Sc3Ru4Sb (R-3m, #166); r²SCAN (remark: metallic, and in good metals electrons carry most of the heat); bulk-to-shear modulus ratio: 2.28; v_l: 5.65 km/s; v_t: 2.97 km/s; v_m: 3.32 km/s; Debye temperature θ_D: 391 K; minimum lattice thermal conductivity κ_min: 1.0 W/m-K
Ba2LaMg9 (R-3m, #166); r²SCAN (remark: metallic, and in good metals electrons carry most of the heat); bulk-to-shear modulus ratio: 2.27; v_l: 3.98 km/s; v_t: 2.10 km/s; v_m: 2.34 km/s; Debye temperature θ_D: 224 K; minimum lattice thermal conductivity κ_min: 0.47 W/m-K
Sc4CoRu (P4/mmm, #123); r²SCAN (remark: metallic, and in good metals electrons carry most of the heat); bulk-to-shear modulus ratio: 1.68; v_l: 5.49 km/s; v_t: 3.16 km/s; v_m: 3.51 km/s; Debye temperature θ_D: 388 K; minimum lattice thermal conductivity κ_min: 0.91 W/m-K
Ti3Pd3Au2 (P4/mmm, #123); r²SCAN (remark: metallic, and in good metals electrons carry most of the heat); bulk-to-shear modulus ratio: 3.81; v_l: 4.57 km/s; v_t: 2.01 km/s; v_m: 2.27 km/s; Debye temperature θ_D: 269 K; minimum lattice thermal conductivity κ_min: 0.75 W/m-K
Bi3InTa4O16 (P1, #1); r²SCAN; bulk-to-shear modulus ratio: 2.01; v_l: 4.81 km/s; v_t: 2.63 km/s; v_m: 2.93 km/s; Debye temperature θ_D: 370 K; minimum lattice thermal conductivity κ_min: 1.0 W/m-K
Ca3YMn4O12 (Pm, #6); r2SCAN+U (remark: metallic, and in good metals electrons carry most of the heat); bulk-to-shear modulus ratio: 2.01; v_l: 7.98 km/s; v_t: 4.37 km/s; v_m: 4.87 km/s; Debye temperature θ_D: 660 K; minimum lattice thermal conductivity κ_min: 1.9 W/m-K
Mg3RhGa3 (C2/m); r²SCAN (remark: metallic, and in good metals electrons carry most of the heat); bulk-to-shear modulus ratio: 2.51; v_l: 4.33 km/s; v_t: 2.21 km/s; v_m: 2.47 km/s; Debye temperature θ_D: 280 K; minimum lattice thermal conductivity κ_min: 0.70 W/m-K
TiMo5Si2 (P-4m2, #115); r²SCAN (remark: metallic, and in good metals electrons carry most of the heat); bulk-to-shear modulus ratio: 1.77; v_l: 7.19 km/s; v_t: 4.08 km/s; v_m: 4.54 km/s; Debye temperature θ_D: 553 K; minimum lattice thermal conductivity κ_min: 1.4 W/m-K
Cr3MnB4 (Pmm2); r²SCAN (remark: metallic, and in good metals electrons carry most of the heat); bulk-to-shear modulus ratio: 1.21; v_l: 9.46 km/s; v_t: 5.93 km/s; v_m: 6.53 km/s; Debye temperature θ_D: 960 K; minimum lattice thermal conductivity κ_min: 2.9 W/m-K
CrVSe4 (P2/m, #10); r2SCAN+rVV10 (remark: metallic, and in good metals electrons carry most of the heat); bulk-to-shear modulus ratio: 1.84; v_l: 3.34 km/s; v_t: 1.88 km/s; v_m: 2.09 km/s; Debye temperature θ_D: 226 K; minimum lattice thermal conductivity κ_min: 0.52 W/m-K
K2B4O5(OH)4 (Pbcn, #60); r²SCAN; bulk-to-shear modulus ratio: 2.11; v_l: 4.87 km/s; v_t: 2.62 km/s; v_m: 2.93 km/s; Debye temperature θ_D: 395 K; minimum lattice thermal conductivity κ_min: 1.2 W/m-K
Ag5VS4F2 (Amm2, #38); r²SCAN; bulk-to-shear modulus ratio: 8.82; v_l: 3.50 km/s; v_t: 1.10 km/s; v_m: 1.25 km/s; Debye temperature θ_D: 139 K; minimum lattice thermal conductivity κ_min: 0.44 W/m-K
La2Cu4AuGe3 (P-4m2, #115); r²SCAN (remark: metallic, and in good metals electrons carry most of the heat); bulk-to-shear modulus ratio: 2.66; v_l: 4.26 km/s; v_t: 2.13 km/s; v_m: 2.39 km/s; Debye temperature θ_D: 269 K; minimum lattice thermal conductivity κ_min: 0.68 W/m-K
Nb2RuIr (P4/mmm); r²SCAN (remark: metallic, and in good metals electrons carry most of the heat); bulk-to-shear modulus ratio: 3.78; v_l: 5.27 km/s; v_t: 2.33 km/s; v_m: 2.63 km/s; Debye temperature θ_D: 312 K; minimum lattice thermal conductivity κ_min: 0.88 W/m-K
Pd3PtIn2Te6 (P-3m1); r2SCAN+rVV10 (remark: metallic, and in good metals electrons carry most of the heat); bulk-to-shear modulus ratio: 2.14; v_l: 3.15 km/s; v_t: 1.69 km/s; v_m: 1.89 km/s; Debye temperature θ_D: 193 K; minimum lattice thermal conductivity κ_min: 0.43 W/m-K
Mg3PtGa3 (C2/m, #12); r²SCAN (remark: metallic, and in good metals electrons carry most of the heat); bulk-to-shear modulus ratio: 2.22; v_l: 4.04 km/s; v_t: 2.14 km/s; v_m: 2.39 km/s; Debye temperature θ_D: 271 K; minimum lattice thermal conductivity κ_min: 0.67 W/m-K